Computed values

With r2SCAN with HSE06 band edges, we obtain for Mg substituting for Ga in triclinic InGa3O6 in P-1, triclinic (Wyckoff 2i, at 0.42 0.69 0.82 in direct coordinates) a no. of unpaired electrons for defect charge +1 of 0.00, a no. of unpaired electrons for defect charge 0 of 1 and a no. of unpaired electrons for defect charge -1 of 0.00.
With DFT-r2SCAN, we obtain for germanium (Ge) a dν/dP of the highest-wavenumber mode of 4.2 cm-1/GPa, a −∂ln ν/∂ln V for the topmost phonon mode of 1.02, a minimum Grüneisen coefficient of vibrational modes with wavenumbers of at least 50 cm-1 of 1.02 and a bulk modulus (K) of 72 GPa. Experiment gives it a bulk modulus of 77 GPa (298 K).
Calculations on Ti3ZnAl2 in P4/mmm with DFT-r2SCAN yield a second-order elastic constant C11 of 223 GPa, a second-order elastic constant C12 of 44.1 GPa, a second-order elastic constant C13 of 86.7 GPa, a second-order elastic constant C33 of 179 GPa, a second-order elastic constant C44 of 117 GPa and a second-order elastic constant C66 of 44.8 GPa.
With r2SCAN+U, we obtain for monoclinic CaFeF5 in C2/c, monoclinic a net magnetic moment μ of 0.00 Bohr magnetons per atom.
Calculations on an orthorhombic Y2IrPtSi4(1 0 0) slab in Amm2, orthorhombic (YIrSi2 termination above YPtSi2 and, on the other side, YPtSi2 termination above YIrSi2) with DFT-r2SCAN yield an average surface energy of the two slab faces of 1.35 J/m² and a mean surface stress (fxx + fyy)/2 (tension positive) of 1.9 N/m.
Calculations on the (11-22) surface of Sc2Au4ZnAl in P-3m1 with DFT-r2SCAN yield a surface energy γ of 1.47 J/m².
Calculations on interstitial H in Bi4V2O11 in Cm with DFT-HSE06 (remark: further charges may be stable; The perfect crystal gains by a distortion that a defect or a carrier set off in another calculation, so it is probably unstable at 0 K, and these numbers are for the undistorted form) yield a (+1/0) defect level above the top of the valence band of 2.55 eV and a (+1/0) defect level below the bottom of the conduction band of 1.15 eV.
Calculations on the interface between Ta3In and ZrO2 with r2SCAN with HSE06 band edges (remark: a learned potential made the glass; doubtful) yield a p-type barrier height of 3.96 eV.
With r2SCAN+rVV10, we obtain for Cs5GeP3 in Pnma an electron DOS mass mde of 2.5 m_0, a Nc at 300 K of 9.9e+19 cm^-3, a splitting between the lowest and second-lowest conduction bands of 0.00 eV, an effective mass (holes) of 3.2 m_0, a hole DOS mass mdh of 4.2 m_0 and a Nv at 300 K of 2.1e+20 cm^-3.
With r2SCAN with HSE06 band edges, we obtain for N substituting for Si in orthorhombic iron disilicide (FeSi2) in Cmce, orthorhombic (Wyckoff site 16g, x = 0.13, y = 0.23, z = 0.45, growth conditions minimizing the defect's E_form) a formation energy E_f of the defect with charge +1 for a Fermi level at the top of the valence band of 4.37 eV, a formation energy E_f of the defect with charge 0 for a Fermi level at the top of the valence band of 4.74 eV, a formation energy E_f of the defect with charge -1 for a Fermi level at the top of the valence band of 5.42 eV and a formation energy E_f of the defect with charge -3 for a Fermi level at the top of the valence band of 7.38 eV.
Calculations on Cd(0001) on CoSi(110) (FeSi structure) with r2SCAN+rVV10 yield a work of separation of 1.41 J/m², an effective work of adhesion min(W_sep, 2γ_metal) of 0.92 J/m², a wetting angle of 0 ° and an interface distance d_int of 2.05 Å.
Calculations on tetragonal YScAs2 in P4/mmm, tetragonal with DFT-r2SCAN yield a reflectance at 450 nm of 39 %, a reflectance at 550 nm of 40 %, a reflectance at 633 nm of 41 % and a reflectance at 650 nm of 41 %.
With Boltzmann equation in PET-MAD, on a structure that the potential relaxed and DFT didn't, we obtain for orthorhombic ZnSi2S in Pmm2, orthorhombic (temperature: 300) an average lattice thermal conductivity at 300 K from the Boltzmann transport equation with a machine-learned potential of 15.35 W/m·K, a mean phonon thermal conductivity κph at 300 K for isotopically pure material (Boltzmann transport, machine-learned force field) of 16.10 W/m·K, a mean ratio of phonon linewidth to phonon frequency at 300 K from the Boltzmann equation with MLIP force constants of 1.06 %, a fractional contribution of the wave-like channel to κph at T = 300 K from the BTE using a machine-learning potential (MLP) of 2.08 %, a proportion of heat-carrying phonon scattering due to 4-phonon interactions at 300 K (Peierls-Boltzmann equation, machine-learning force field) of 10.8 % and a thermal-conductivity-weighted median phonon mean free path at 300 K from the BTE with a machine-learning interatomic potential of 144.7 nm.
Calculations on a Cs2SnCl6(100)/SnO(001) junction with r2SCAN+rVV10 with HSE06 band edges yield a valence band offset ΔEv (positive if lower in the substrate) of -2.90 eV and a conduction band offset ΔEc (positive if lower in the substrate) of 0.78 eV.
Calculations on rhombohedral Ag7Nb(SO4)6 in R-3, rhombohedral with DFT-r2SCAN yield a magnitude of the S quadrupole coupling constant of 9.03 MHz and a highest pure quadrupole resonance frequency of sulfur of 4.54 MHz.
Calculations on orthorhombic HgCd2SeS2 in Cmc21, orthorhombic with r2SCAN and r2SCAN+rVV10 yield a largest linear electro-optic coefficient of 8.24 pm/V, a largest product of the cubed refractive index and the Pockels coefficient of 149 pm/V and a max. EO figure of merit n³r/εr (εr parallel to the field) of 11.2 pm/V.
Calculations on rhombohedral InAl3BSb5 in R3m, rhombohedral with mTASK yield a reflectivity at 589 nm of 29.45 %, a RI at 589 nm of 3.355, an extinction coefficient κ (λ = 589 nm) of 0.240, a RI at 193 nm of 1.364 and an extinction coefficient κ (λ = 193 nm) of 2.702.
Calculations on RbBiMn2Cl8 in P-1 with r2SCAN+U+rVV10 yield a Mn–Cl nearest-neighbor distance of 2.42 Å, a Bi–Cl nearest-neighbor distance of 2.70 Å and a Rb–Cl nearest-neighbor distance of 3.17 Å.
With DFT-r2SCAN, we obtain for hexagonal K4Er(P3O9)2Cl·3H2O in P63/m, hexagonal a K/μ of 1.69, a speed of sound (longitudinal) of 4.16 km/s, a shear-wave speed cs of 2.39 km/s, an average sound velocity of 2.66 km/s, a ΘD of 335 K and a theoretical minimum κL of 0.89 W/m·K.
With r2SCAN with HSE06 band edges, we obtain for Mn substituting for Sn in trigonal BiSnSbO6 in P-31c, trigonal (remark: further charges may be stable) a no. of unpaired electrons for defect charge 0 of 3, a no. of unpaired electrons for defect charge -1 of 4 and a no. of unpaired electrons for defect charge -2 of 5.
With r2SCAN+rVV10, we obtain for a BaWO4(112)/SrH2(100) stack a work of separation of 0.94 J/m², a shortest distance across the interface of 2.00 Å and an interfacial dipole energy of -0.52 eV.
With r2SCAN+rVV10, we obtain for monoclinic Na2TlNp3Se6 in C2/m, monoclinic a formation energy relative to the convex hull of 19 meV/atom, a cohesive energy Ec of 4.56 eV atom⁻¹, a crystal density of 7.04 g/cm³ and a ΔEf with SOC of -1.531 eV atom⁻¹.
With DFT-r2SCAN, we obtain for trigonal ScAlIrO6 in P-31c, trigonal a K/μ of 1.99, a speed of sound (longitudinal) of 7.09 km/s, a shear-wave speed cs of 3.89 km/s, an average sound velocity of 4.33 km/s, a ΘD of 586 K and a theoretical minimum κL of 1.7 W/m·K.
Calculations on hexagonal EuAlSn in P63/mmc, hexagonal with DFT-r2SCAN yield an absolute value of the spin moment μS at the Eu site (SOC included) of 6.81 μ_B and a net μ_spin (SOC) of 6.99 μB per formula unit.
Calculations on triclinic Li4MnNb2WO12 in P1, triclinic with DFT-HSE06 yield a computed bandgap energy of 3.21 eV.
Calculations on SrPdGa4 in Cmcm with DFT-r2SCAN yield a shear modulus of elasticity of 35.7 GPa, an E-modulus of 90.7 GPa, a Poisson ratio (ν) of 0.27, a crystal density of 6.67 g/cm³, a hydrostatic bulk modulus of 65.1 GPa and a universal anisotropy factor AU of 0.33.
Calculations on NbNi9Sn2 in P4/mmm with DFT-r2SCAN yield an ε″ (interband, 0.5 eV) of 46, an ε″ (interband, 0.75 eV) of 65, an ε″ (interband, 1 eV) of 67, an ε″ (interband, 1.25 eV) of 65, an ε″ (interband, 1.5 eV) of 44 and an ε″ (interband, 2 eV) of 26.
With DFT-r2SCAN, we obtain for tetragonal Pt4Cu2In2B in I4/mmm, tetragonal a Pt–B nearest-neighbor distance of 2.07 Å, a Cu–B nearest-neighbor distance of 2.14 Å and a Pt–In nearest-neighbor distance of 2.86 Å.
With r2SCAN+U, we obtain for trigonal Cu2CoCrO4 in P-3m1, trigonal an effective hole mass parallel to the ab plane of 3.2 m_0.
With DFT-r2SCAN, we obtain for orthorhombic Nb2CoSi2 in Immm, orthorhombic a reflectance at 450 nm of 47 %, a reflectance at 550 nm of 51 %, a reflectance at 633 nm of 53 % and a reflectance at 650 nm of 53 %.
With r2SCAN+rVV10, we obtain for LaSnOSe2 in P4/nmm an ε″ (interband, 3 eV) of 6.4 and an ε″ (interband, 5 eV) of 8.4.
With r2SCAN+U, we obtain for monoclinic Ba2PaPuO6 in P21/c, monoclinic a Pa–O nearest-neighbor distance of 2.18 Å, a Pu–O nearest-neighbor distance of 2.34 Å and a Ba–O nearest-neighbor distance of 2.68 Å.